formula & symmetry & theory & volume per atom [Å³/atom] \\
\hline
AuLaSSb & R-3m & r2SCAN+rVV10 & 27 \\